crystal & space group & functional & permittivity at 633 nm (ε1) & permittivity at 633 nm (ε2) \\
\hline
rhombohedral Sc$_{3}$S$_{2}$ & R$\bar{3}$m, rhombohedral & r2SCAN & -6.4 & 10 \\
tetragonal BaPd$_{4}$Sn$_{2}$ & I4/mcm, tetragonal & r2SCAN & -5.3 & 11 \\